At the PET-OMat-S (machine-learned potential) level, orthorhombic LaScAl$_{2}$O$_{6}$ (space group Imm2, orthorhombic) shows a unit cell volume (Z = 2) of 210.6 Å³.
According to PBEsol, tetragonal AuIn$_{3}$P$_{2}$Se$_{2}$ (space group P$\bar{4}$m2, tetragonal) has a unit cell volume (Z = 1) of 210.2 Å³.